We ran r2SCAN on the (013) surface plane of GaMg₂ [Pnma] and found that its surface energy per unit area is 0.74 J/m2.